DFT results

With DFT (r2SCAN), we obtain for CeCoAl4 [Pmma] a per-atom electron population of the occupied Ce(5d) states of 2.5, a mean energy of the filled cerium 5d states measured from the Fermi level of -2.69 eV, a per-atom electron population of the occupied Ce(4f) states of 1.1, a mean energy of the filled cerium 4f states measured from the Fermi level of -0.48 eV, a per-atom electron population of the occupied Co(3d) states of 8.1 and a mean energy of the filled cobalt 3d states measured from the Fermi level of -2.16 eV.
With self-consistent phonons (a learned potential corrected by r²SCAN, on DFT's structure as the potential relaxed it when warm), we obtain for Mg4BeSi10O25 [Cmme] (temperature: 300) a lowest static phonon frequency in the supercell at 300 K (SCPH, r2SCAN-corrected potential) of 17 1/cm, a static ω of the softest cell-doubling phonon (T = 300 K, SCPH, r²SCAN-corrected ML potential) of 17 1/cm, a static frequency of the lowest Γ-point optical phonon at 300 K from SCPH with an r2SCAN-corrected potential of 29 1/cm, a degree of anharmonicity at 300 K with zero-point vibrations included (SCPH, ML potential corrected to r2SCAN) of 0.20, a SCPH atomic volume at 300 K using an r2SCAN-corrected potential of 14.09 Å³/atom and a vibrational free energy at 300 K from SCPH with an r2SCAN-corrected potential of 78.9 meV/atom.
Calculations on electrons in YAuGe [P63mc] with r²SCAN+SOC (remark: The undoped crystal's own electrons and holes change the coefficient by 10 μV/K or more up to 10²¹ per cm³ at 300 K, up to 10²¹ at 600 K and up to 10²¹ at 900 K, and the second set's often at heavier doping and lower temperature too. Those values hang on the overlap, and on giving electrons and holes the same relaxation time. r2SCAN can close a real gap. HSE06 gives these bands no gap) yield a S (300 K, doping 1e+18 cm⁻³) of -29 μV/K, a S (300 K, doping 1e+19 cm⁻³) of -30 μV/K, a S (300 K, doping 1e+20 cm⁻³) of -41 μV/K and a S (300 K, doping 1e+21 cm⁻³) of -65 μV/K.
Calculations on Heusler LiPd2Ge [Fm-3m] with MS2 yield a volume of 13.4 Å³/atom.